Computed values

| crystal | symmetry | system | method | remark | result |
|---|---|---|---|---|---|
| Al2Si2O7 | C2/c | - | r2SCAN | - | clamped-ion dielectric permittivity ε(∞) 2.72 |
| BrCl | Cmcm | holes | HSE06 + spin-orbit coupling | - | thermoelectric power at room temperature and a carrier density of 1e+18 cm⁻³ 647 μV K⁻¹; thermoelectric power at room temperature and a carrier density of 1e+19 cm⁻³ 449 μV K⁻¹; thermoelectric power at room temperature and a carrier density of 1e+20 cm⁻³ 259 μV K⁻¹; thermoelectric power at room temperature and a carrier density of 1e+21 cm⁻³ 128 μV K⁻¹ |
| CsPbVS4 | P21/m | - | r2SCAN+rVV10 | - | mean Bader atomic volume of cesium 38.3 Å^3; mean Bader atomic volume of lead 23.9 Å^3; mean Bader atomic volume of vanadium 9.5 Å^3; mean Bader atomic volume of sulfur 32.4 Å^3 |
| SrBi3O4Cl3 | I4mm | - | r2SCAN+rVV10 | - | in-plane (ab) electron effective mass 0.27 m₀; effective electron mass in the c direction 2.1 m₀ |
| Am4Zr3O12 | P-1 | - | r2SCAN shifted to the HSE06 gap | - | long-wavelength refractive index 2.10; clamped-ion dielectric permittivity ε(∞) 4.40; refractive index n (λ = 589 nm) 2.17; long-wavelength Δn 0.103; birefringence at a wavelength of 589 nm 0.155; V-number 15 |
| Cs4UO2(CO3)3 | C2/c | - | r2SCAN | - | per-atom electron population of the occupied C(2p) states 1.4; normalized first moment of the occupied C 2p projected density of states about the VBM -5.27 eV; per-atom electron population of the occupied O(2p) states 4.7; normalized first moment of the occupied O 2p projected density of states about the VBM -2.47 eV |
| CrS2IO8 | C2/m | - | r2SCAN+U | - | volume per atom 15.9 Å^3/atom |
| LiYPdGe | F-43m | - | HSE06 | - | computed minimum vertical gap between the valence and conduction bands 1.09 eV; computed SOC-corrected band gap 0.60 eV |
| NaLi2YCl6 | R3 | - | HSE06 | - | computed minimum vertical gap between the valence and conduction bands 6.69 eV; computed SOC-corrected band gap 6.58 eV |
| chalcopyrite-ordered In0.5Ga0.5As | - | (101) face, a half-occupied layer of As termination above Ga | r2SCAN+rVV10 | - | mean tensile surface stress (τ11 + τ22)/2 1.1 N/m |
| BaMgPtZn2 | Imm2 | - | r2SCAN | - | imaginary part of the interband dielectric function at 3 eV 9.0; imaginary part of the interband dielectric function at 5 eV 3.3 |
| MnGeTe3 | R-3 | spins alternating (0001) planes | rev-vdW-DF2 | - | density of electronic states g(E) within roughly 0.4 eV on either side of the Fermi level 0.682 states/eV per atom; largest local magnetic moment (spin contribution) 3.214 μB; total energy relative to the ferromagnetically initialized calculation 59.81 meV per Mn atom |
| CaAu4Zn9 | I4/mcm | - | r2SCAN | - | abs. cross section per particle volume (small sphere in water, 400–700 nm) 15 μm²/μm³; abs. cross section per particle volume (small sphere in water, 700–1350 nm) 3.3 μm²/μm³ |
| TiV2Cr | Fm-3m | - | LAK | - | density of electronic states g(E) within roughly 0.2 eV on either side of the Fermi level 1.629 states/eV per atom; avg. Fermi velocity vF 3.249 10⁵ m/s |
| CuSnP2 | I-42d | - | HSE06 | - | computed electronic band gap 0.00 eV |
| cubic perovskite CsYbF3 | - | - | r2SCAN + spin-orbit coupling | The undoped crystal's own electrons and holes change the coefficient by 10 μV/K or more up to 10²¹ per cm³ at 300 K, up to 10²¹ at 600 K and up to 10²¹ at 900 K, and the second set's often at heavier doping and lower temperature too. Those values, of which some even have their sign reversed, hang on the gap, and on giving electrons and holes the same relaxation time. r2SCAN can close a real gap. HSE06 gives these bands a gap of 1.18 eV; The holes are so heavy that they may hop rather than move in bands, which the calculation assumes | intrinsic electron or hole concentration at room temperature 6.6e+20 cm^-3; intrinsic electron or hole concentration at 600 K 9.2e+20 cm^-3; intrinsic electron or hole concentration at 900 K 1.2e+21 cm^-3 |